DFT results

PtAgAu14 (space group Amm2) / r2SCAN / average Bader charge of Pt -0.18 e / average Bader charge of Ag 0.31 e / average Bader charge of Au -0.01 e
K6HgO2 (space group P-31m) / r²SCAN+rVV10 / average Bader charge of K 0.70 e / average Bader charge of Hg -1.18 e / average Bader charge of O -1.51 e
VMnCoIr (space group Pmmm) / r2SCAN / average Bader charge of V 1.16 e / average Bader charge of Mn 0.70 e / average Bader charge of Co -0.33 e / average Bader charge of Ir -1.52 e
Hf2Pd9Cu (space group P4/mmm) / r2SCAN / average Bader charge of Hf 1.85 e / average Bader charge of Pd -0.44 e / average Bader charge of Cu 0.26 e
SnSb4Te7 (space group P2_1/m) / r²SCAN+rVV10 / average Bader charge of Sn 0.66 e / average Bader charge of Sb 0.60 e / average Bader charge of Te -0.44 e
LiFe6Ge5 (space group R-3m) / r2SCAN / average Bader charge of Li 0.88 e / average Bader charge of Fe 0.17 e / average Bader charge of Ge -0.38 e
SrAuSi2 (space group P2_1/m) / r2SCAN / average Bader charge of Sr 1.39 e / average Bader charge of Au -1.03 e / average Bader charge of Si -0.18 e
Mn2CoNi (space group P4/mmm) / r2SCAN / average Bader charge of Mn 0.52 e / average Bader charge of Co -0.49 e / average Bader charge of Ni -0.56 e
Sr2PtCu3Sn4 (space group P-4m2) / r2SCAN / average Bader charge of Sr 1.41 e / average Bader charge of Pt -1.24 e / average Bader charge of Cu -0.39 e / average Bader charge of Sn -0.10 e
PrOs2B2 (space group Fddd) / r2SCAN / average Bader charge of Pr 1.66 e / average Bader charge of Os -0.57 e / average Bader charge of B -0.26 e
Ag3GaAl3 (space group P63/m) / r2SCAN / average Bader charge of Ag -0.55 e / average Bader charge of Ga -0.10 e / average Bader charge of Al 0.59 e
Sr3Au4Si2 (space group C2/m) / r2SCAN / average Bader charge of Sr 1.46 e / average Bader charge of Au -1.10 e / average Bader charge of Si 0.01 e
Er2ReB6 (space group Pbam) / r2SCAN / average Bader charge of Er 1.64 e / average Bader charge of Re 0.24 e / average Bader charge of B -0.59 e
BaRhZn2In (space group P4/mmm) / r2SCAN / average Bader charge of Ba 1.22 e / average Bader charge of Rh -1.10 e / average Bader charge of Zn -0.04 e / average Bader charge of In -0.04 e
Zr2Mo4Zn3C3 (space group C2/c) / r2SCAN / average Bader charge of Zr 1.63 e / average Bader charge of Mo 0.74 e / average Bader charge of Zn -0.45 e / average Bader charge of C -1.62 e
Yb2Cr2C3 (space group C2/m) / r2SCAN / average Bader charge of Yb 1.48 e / average Bader charge of Cr 1.04 e / average Bader charge of C -1.68 e
Y3Mg3PtZn2 (space group P-62m) / r2SCAN / average Bader charge of Y 1.54 e / average Bader charge of Mg 1.34 e / average Bader charge of Pt -3.76 e / average Bader charge of Zn -2.44 e
HfAu6In (space group C2/m) / r2SCAN / average Bader charge of Hf 1.95 e / average Bader charge of Au -0.47 e / average Bader charge of In 0.87 e
RhAuZn4 (space group Immm) / r2SCAN / average Bader charge of Rh -0.54 e / average Bader charge of Au -0.70 e / average Bader charge of Zn 0.31 e
TlBa2AcF8 (space group I-4m2) / r2SCAN / average Bader charge of Tl 0.87 e / average Bader charge of Ba 1.73 e / average Bader charge of Ac 2.48 e / average Bader charge of F -0.85 e
C13H17BrO5S (space group P21) / r²SCAN+rVV10 / average Bader charge of C 0.17 e / average Bader charge of H 0.06 e / average Bader charge of O -1.27 e / average Bader charge of S 3.23 e / average Bader charge of Br -0.24 e
La7RhPt4 (space group Cm) / r2SCAN / average Bader charge of La 1.35 e / average Bader charge of Rh -1.77 e / average Bader charge of Pt -1.91 e
LaFeCoP2 (space group I-4m2) / r2SCAN / average Bader charge of La 1.51 e / average Bader charge of Fe 0.23 e / average Bader charge of Co 0.05 e / average Bader charge of P -0.89 e
LiInPaCl6 (space group P-31c) / r²SCAN+rVV10 / average Bader charge of Li 0.92 e / average Bader charge of In 0.85 e / average Bader charge of Pa 2.49 e / average Bader charge of Cl -0.71 e
Sr2LaN2 (space group R-3m) / r²SCAN+rVV10 / average Bader charge of Sr 1.00 e / average Bader charge of La 1.81 e / average Bader charge of N -1.90 e
LaCoH6 (space group R-3m) / r2SCAN / average Bader charge of La 2.01 e / average Bader charge of Co 0.36 e / average Bader charge of H -0.39 e
Fe5Al2SiB2 (space group Pm) / r2SCAN / average Bader charge of Fe -0.50 e / average Bader charge of Al 2.05 e / average Bader charge of Si 0.11 e / average Bader charge of B -0.86 e
C10H13NO5 (space group P-1) / r²SCAN+rVV10 / average Bader charge of C 0.27 e / average Bader charge of H 0.38 e / average Bader charge of O -1.27 e / average Bader charge of N -1.39 e
BiNiSe (space group P2_13) / r2SCAN / average Bader charge of Bi 0.56 e / average Bader charge of Ni 0.09 e / average Bader charge of Se -0.66 e
Rb3PrNd2S6 (space group C2/m) / r²SCAN+rVV10 / average Bader charge of Rb 0.80 e / average Bader charge of Pr 1.97 e / average Bader charge of Nd 1.96 e / average Bader charge of S -1.38 e
Sr4Fe2WMoO12 (space group P-1) / r²SCAN+U / average Bader charge of Sr 1.63 e / average Bader charge of Fe 1.90 e / average Bader charge of W 3.16 e / average Bader charge of Mo 2.39 e / average Bader charge of O -1.32 e
MnRuIr3 (space group C2/m) / r2SCAN / average Bader charge of Mn 0.89 e / average Bader charge of Ru 0.21 e / average Bader charge of Ir -0.37 e